DFT results

## LaLu₃O₄Bi₄S₈ [I4mm, no. 107]
r2SCAN+D3(BJ) results
volume of the conventional unit cell (40 atoms): 851.1 Å³

## YCo3Ti2N4 [P2/m]
r2SCAN results
volume of the conventional unit cell (40 atoms): 430.4 Å³
volume per atom: 10.76 Å³

## LaZnAl₂Ga [I4mm, no. 107]
r2SCAN-L results
volume of the conventional unit cell: 197.6 Å³
number of formula units Z: 2
volume per atom: 19.76 Å³

## Ba₆Zn₆Ge₆O₂₃(O₂) [P1, no. 1]
r2SCAN results
volume of the conventional unit cell (Z = 1): 670.4 Å³

## TiCu₂Zn [P4/mmm, no. 123]
MACE-MPA-0 (machine-learned potential) results
remark: doubtful: it relaxed to a cell whose proportions differ from the given one's by over 8%
volume of the conventional unit cell: 55.35 Å³
number of formula units Z: 1

## gallium fluoride [R3̄c, no. 167]
PBEsol results
volume of the conventional unit cell (hexagonal axes): 283.6 Å³
number of atoms in the cell: 24
volume per atom: 11.82 Å³

## Cr₄B [Cmcm, no. 63]
r2SCAN results
volume of the conventional unit cell: 219.2 Å³
number of formula units Z: 4

## Ca₂BN₂Cl [Pnma, no. 62]
r2SCAN results
volume of the conventional unit cell (24 atoms): 408.9 Å³

## chalcopyrite cadmium tin arsenide
PBE results
volume of the conventional unit cell: 470.7 Å³
number of atoms in the cell: 16

## Ba₂CuWO₆ [I4/m, no. 87]
SevenNet-0 (machine-learned potential) results
remark: doubtful
volume of the conventional unit cell: 282.7 Å³
number of formula units Z: 2
volume per atom: 14.14 Å³

## CaPr₂S₄ [I4̄2d, no. 122]
HSE06 results
volume of the conventional unit cell (Z = 4): 638.1 Å³

## wurtzite gallium phosphide [P6₃mc, no. 186]
PBEsol results
volume of the conventional unit cell (Z = 2): 80.33 Å³

## Ni₂CuSn [P6₃/mmc, no. 194]
HSEsol results
volume of the conventional unit cell: 107.9 Å³
number of formula units Z: 2

## Zr₈Ru₇OsTe₈ [F4̄3m, no. 216]
r2SCAN results
volume of the conventional unit cell: 1997 Å³
number of atoms in the cell: 96

## Al2CN2O2 [P63/mmc]
r2SCAN results
volume of the conventional unit cell: 136.6 Å³
number of atoms in the cell: 14
volume per atom: 9.755 Å³

## In₃Ga₂P₂As₃ [R3m, no. 160]
HSE06 results
volume of the conventional unit cell (hexagonal axes): 754.4 Å³
number of atoms in the cell: 30
volume per atom: 25.15 Å³

## SnSi₃O₈ [C2, no. 5]
LDA+U results
volume of the conventional unit cell: 303.2 Å³
number of formula units Z: 2

## Rb₂Ca₂PAs [P4mm, no. 99]
r2SCAN results
volume of the conventional unit cell: 204.5 Å³
number of formula units Z: 1

## Cs₂KLaCl₆ [Fm3̄m, no. 225]
r2SCAN0 results
volume of the conventional unit cell: 1510 Å³
number of formula units Z: 4
volume per atom: 37.75 Å³

## B20 RuGe
PBEsol results
volume of the conventional unit cell (8 atoms): 112.7 Å³
volume per atom: 14.09 Å³

## monoclinic cobalt monogermanide
PBE results
volume of the conventional unit cell (Z = 8): 214.8 Å³

## Bi₁₂GeO₂₀ [I23, no. 197]
r2SCAN+rVV10 results
volume of the conventional unit cell (66 atoms): 1034 Å³
volume per atom: 15.67 Å³

## Sc4Pt2AuAg [R-3m]
r2SCAN results
volume of the conventional unit cell (hexagonal axes, Z = 3): 445.6 Å³

## InNbO₃ [R3m, no. 160]
HSE12 results
volume of the conventional unit cell (hexagonal axes): 204.5 Å³
number of formula units Z: 3

## Li₄Fe₃NiO₈ [R3̄m, no. 166]
PBE+U results
volume of the conventional unit cell (hexagonal axes): 443.5 Å³
number of formula units Z: 3

## CuAu-I-type Ga₂SbAs
LDA results
volume of the conventional unit cell: 99.71 Å³
number of formula units Z: 1

## NbRhPt₁₄ [P4/mmm, no. 123]
r2SCAN results
volume of the conventional unit cell: 244.6 Å³
number of atoms in the cell: 16
volume per atom: 15.29 Å³

## ordered Cd₀.₅Zn₀.₅O [P4/mmm, no. 123]
r2SCAN+rVV10 results
volume of the conventional unit cell (4 atoms): 47.25 Å³

## Nd₂Rh₄In₃ [C2/m, no. 12]
r2SCAN results
volume of the conventional unit cell (18 atoms): 365.4 Å³

## Ni3Ag3Sn2 [Amm2]
PET-OMat-S (machine-learned potential) results
volume of the conventional unit cell: 257.3 Å³
number of atoms in the cell: 16

## Rh₃Sn₄ [P1̄, no. 2]
PBEsol results
volume of the conventional unit cell: 136.9 Å³
number of atoms in the cell: 7

## CoPd [C2/m, no. 12]
PET-OMat-S (machine-learned potential) results
volume of the conventional unit cell: 106.5 Å³
number of formula units Z: 4